Computed values

BLYP+D4 run on SrBiSbO₆ [P312] finished: volume of the conventional unit cell = 139.0 Å³, number of formula units Z = 1, volume per atom = 15.44 Å³